Simulation summary

## TaPd (Pm-3m)
SCAN results
calculated VBM–CBM gap: 0.00 eV

## Ag3NbSe2S2 (Cmm2), Se-site F, in the growth that favours it most
r2SCAN+rVV10 with HSE06 band edges results
formation energy in the +1 charge state with the Fermi level at the valence band maximum: 1.23 eV
formation energy in the 0 charge state with the Fermi level at the valence band maximum: 2.45 eV
formation energy in the -1 charge state with the Fermi level at the valence band maximum: 4.10 eV

## Sr2Rh4GeAs3 (P-4m2)
r²SCAN results
unscreened plasma energy of the conduction electrons: 3.64 eV
minimum unscreened plasma energy over polarizations: 2.25 eV
lowest-energy plasmon: 16.16 eV
plasmonic FOM (−Re ε/Im ε) at 633 nm: 0.33
solar absorptance of an opaque sample: 41 %
visible transmittance T_vis at a film thickness of 10 nm: 38 %

## C6H4S4 (P-1)
r2SCAN+D3(BJ) results
remark: without LO-TO splitting
ω_max(Γ): 3225 cm^-1

## C8H20N2O4 (P-1)
r2SCAN+rVV10 results
mean net atomic charge of C from Bader analysis: 0.49 e
mean net atomic charge of H from Bader analysis: 0.18 e
mean net atomic charge of O from Bader analysis: -1.27 e
mean net atomic charge of N from Bader analysis: -1.25 e

## LaZrBiO6 (P312)
HSE06+BSE results
remark: doubtful
lowest direct exciton binding energy: 0.740 eV
index of refraction at 589 nm (excitons included): 2.189

## CeB4 (P4/mbm)
rVV10 results
net magnetization: 0.00 μB per atom

## Mg2InPN4 (Pmn21), N on In's site
r2SCAN with HSE06 band edges results
unpaired electron count at charge +2: 0.00
unpaired electron count at charge 0: 0.00
unpaired electron count at charge -1: 1